DFT results

Within PET-MAD-S 1.6 (machine-learned potential), NaScW₂O₈ (space group I4̄, No. 82) is found to have a unit-cell volume of 280.5 Å³ and a number of atoms in the cell of 24.